First-principles data

## Au3PtCa2 in R-3m, #166
r²SCAN results
unit cell volume (hexagonal axes): 367.0 Å³
number of formula units Z: 3